{"compound": "CaMo2O(PO4)2", "space_group": "Pnma, no. 62", "method": "r²SCAN+U", "Pugh ratio (K/G)": 2.04, "speed of longitudinal sound waves [km s⁻¹]": 6.32, "S-wave velocity VS [km s⁻¹]": 3.44, "average sound velocity [km s⁻¹]": 3.83, "Debye temperature (ΘD) [K]": 488, "minimum phonon thermal conductivity [W/(m K)]": 1.3}
{"compound": "SrZn2WN4", "space_group": "I-42m, no. 121", "system": "at T = 600 K", "method": "r2SCAN", "median heat-carrier MFP [nm]": 17, "median heat-carrier speed [km s⁻¹]": 2.7, "median τ of heat-carrying phonons [ps]": 5.7}
{"compound": "LaFe3Al2", "space_group": "Cmmm, no. 65", "system": "(221) slab", "method": "r2SCAN", "surface formation energy [J m⁻²]": 1.5}
{"compound": "pyrochlore Sm2Tc2O7", "method": "r2SCAN", "shear elastic modulus [GPa]": 97.8, "Young's modulus (Y) [GPa]": 253, "Poisson's ratio": 0.29, "ρ [g/cm^3]": 7.28, "B [GPa]": 201, "universal anisotropy factor AU": 0.05}
{"compound": "Ni2IrInB", "space_group": "P4/mmm", "method": "r2SCAN", "mean Ni Bader volume [Å³]": 11.6, "mean Ir Bader volume [Å³]": 18.3, "mean In Bader volume [Å³]": 15.0, "mean B Bader volume [Å³]": 6.7}
{"compound": "Sn2Sb2Se5", "space_group": "P-3m1", "method": "r²SCAN+rVV10", "formation energy [eV per atom]": -0.3, "lab value": "Sn2Sb2Se5 (phase not stated): formation enthalpy = -338.6 kJ/mol (298 K, EMF)"}
{"compound": "Na2ZrGe2O7", "space_group": "P-1, no. 2", "method": "r2SCAN", "Na RMS displacement per axis at 0 K [angstrom]": 0.071, "Zr RMS displacement per axis at 0 K [angstrom]": 0.034, "Ge RMS displacement per axis at 0 K [angstrom]": 0.036, "O RMS displacement per axis at 0 K [angstrom]": 0.061}
{"compound": "KInBr3", "space_group": "P-3, no. 147", "system": "vacancy on the bromine sublattice (V_{Br}), 6g (0.09, 0.39, 0.12), in the defect's most favourable growth limit", "method": "r²SCAN+rVV10 with HSE06 band edges", "formation energy at the VBM for charge state +1 [eV]": -1.30, "formation energy at the VBM for charge state 0 [eV]": 1.17, "formation energy at the VBM for charge state -1 [eV]": 3.38}
{"compound": "KCmSiS4", "space_group": "P21, no. 4", "method": "r²SCAN+rVV10", "minimum Si–S interatomic distance [angstrom]": 2.10, "dNN(Cm–S) [angstrom]": 2.82, "minimum K–S interatomic distance [angstrom]": 3.20}
{"compound": "Ga2Ti7O6", "space_group": "C2/m", "system": "(100) surface, ending in O over Ti", "method": "r2SCAN", "scalar surface stress ½ Tr f (positive if tensile) [N/m]": -1.8}
{"compound": "kesterite Ag2ZnSiS4", "system": "-3% biaxial strain parallel to (001)", "method": "HSE06", "calculated minimum direct band gap [eV]": 3.024, "strain energy [meV atom⁻¹]": 9.118, "mean in-plane stress (negative in compression) [GPa]": -2.147, "lab value": "unstrained Ag2ZnSiS4 (monoclinic, Pc): band gap = 3.28 eV (direct)"}
{"compound": "PdAlSi", "space_group": "F-43m, no. 216", "system": "(311) slab", "method": "r2SCAN", "surface formation energy [J m⁻²]": 1.5}
{"compound": "Zr2CoN", "space_group": "Cmcm, no. 63", "method": "r2SCAN", "Zr-4d N(EF) per eV per Zr atom": 0.46, "Co-3d N(EF) per eV per Co atom": 0.45, "N-2p N(EF) per eV per N atom": 0.096}
{"compound": "Er2SiO4Se", "space_group": "Pbcm, no. 57", "method": "r2SCAN", "energy separation between the two highest valence bands [eV]": 0.00}
{"compound": "Rb2NaLuCl6", "space_group": "Fm-3m, no. 225", "method": "r²SCAN+rVV10", "minimum Lu–Cl interatomic distance [angstrom]": 2.56, "minimum Na–Cl interatomic distance [angstrom]": 2.66, "minimum Rb–Cl interatomic distance [angstrom]": 3.69}
{"compound": "MoSi", "space_group": "P4/nmm", "method": "r2SCAN", "C11 [GPa]": 361, "C12 [GPa]": 147, "C13 [GPa]": 169, "C33 [GPa]": 425, "C44 [GPa]": 203, "C66 [GPa]": 199}
{"compound": "CaLaFeTaO6", "space_group": "Pc, no. 7", "system": "at T = 600 K", "method": "r²SCAN+U", "upper cut-off frequency enclosing 50% of the integrated spectral thermal conductivity κ(ω) [cm⁻¹]": 50, "upper cut-off frequency enclosing 90% of the integrated spectral thermal conductivity κ(ω) [cm⁻¹]": 259}
{"compound": "CdIn2PbAs4", "space_group": "I-42m, no. 121", "method": "PET-OMAD-S (machine-learned potential)", "V/N [Å³ per atom]": 29}
{"compound": "Cs2LiGaCl6", "space_group": "P-3m1, no. 164", "method": "r²SCAN+rVV10", "formation energy [eV per atom]": -2.0}
{"compound": "Ru3OsTe4Se4", "space_group": "C2/m, no. 12", "method": "PET-MAD-S 1.6 (machine-learned potential)", "polycrystalline shear wave velocity [km s⁻¹]": 2.936, "Debye temperature from elastic wave velocities [K]": 350.3}
{"compound": "(C8H12N2)(C2H2O4)", "space_group": "P-1, no. 2", "method": "HSE06", "calculated min. direct gap [eV]": 4.28, "calculated SOC-corrected band gap [eV]": 4.28}
{"compound": "ZnGa2Te4", "space_group": "P-42m", "method": "HSE06", "calculated minimum direct band gap [eV]": 1.419, "lab value": "ZnGa2Te4 (defect chalcopyrite, I-4): band gap = 1.35 eV (298 K, structure uncertain)"}
{"compound": "K2NaIrCl6", "space_group": "I4/m, no. 87", "method": "r²SCAN+rVV10", "minimum Ir–Cl interatomic distance [angstrom]": 2.35, "minimum Na–Cl interatomic distance [angstrom]": 2.67, "minimum K–Cl interatomic distance [angstrom]": 3.18}
{"compound": "Ti4Sb", "space_group": "Imma, no. 74", "system": "Mössbauer hyperfine parameters of 121Sb", "method": "r2SCAN", "Sb IS vs. InSb [mm/s]": 2.97, "nuclear quadrupole coupling constant of antimony [mm/s]": 3.12, "electric field gradient (EFG) Vzz at antimony nuclei [×10²¹ V/m²]": -7.12, "antimony electric field gradient (EFG) asymmetry parameter": 0.86}